Computed values

At the DFT-r2SCAN level, Ba2LuPaO6 (barium lutetium protactinium oxide) [I4/m] shows a magnetic moment per formula unit of 0.00 μB.

According to r2SCAN+U, K9Fe2O7 (potassium iron oxide) [P213] has a magnetic moment per formula unit of 9.0 μB.

At the r2SCAN+U+rVV10 level, In2Ti5O11 [P-1] shows a magnetic moment per formula unit of 0.00 μB.

According to DFT-r2SCAN, LiHgS (lithium mercury sulfide) [I4/mmm] has a magnetic moment per formula unit of 0.00 μB.

At the DFT-r2SCAN level, HfV2Ru5B2 (hafnium vanadium ruthenium boride) [P4/mbm] shows a magnetic moment per formula unit of 0.00 μB.

At the DFT-r2SCAN level, Sc3SiS2 [C2/m] shows a magnetic moment per formula unit of 0.00 μB.

According to PBEsol+SOC, NpFe2Ge2 [I4/mmm] (remark: doubtful: the run may have ended in a false, metastable or unconverged electronic or spin state) has a magnetic moment per formula unit of 0.04 μB.

At the LAK level, PbRuO3 (lead ruthenium oxide) [I4/mcm] (remark: another spin order may be lower) shows a magnetic moment per formula unit of 1.92 μB.

According to DFT-r2SCAN, LuPtAs (lutetium platinum arsenide) [P-6m2] has a magnetic moment per formula unit of 0.00 μB.

According to DFT-PBEsol, Ni9Pt2Pd intermetallic [P4/mmm] has a magnetic moment per formula unit of 7.30 μB.

According to r2SCAN+U, Fe2Ge3O8 [P43212] has a magnetic moment per formula unit of 0.00 μB.

According to r2SCAN+rVV10, MgInAlAs2Te [Cc] has a magnetic moment per formula unit of 0.00 μB.

At the EV93 level, YCoBi2 [P4/nmm] (remark: another spin order may be lower) shows a magnetic moment per formula unit of 0.97 μB.

According to DFT-r2SCAN, BiIrWO6 [Pna21] has a magnetic moment per formula unit of 0.00 μB.

At the DFT-HSE06 level, LuAgSe2 (lutetium silver selenide) [R-3m] shows a magnetic moment per formula unit of 0.00 μB.

At the DFT-PBEsol level, fergusonite YNbO4 [C2/c] shows a magnetic moment per formula unit of 0.00 μB.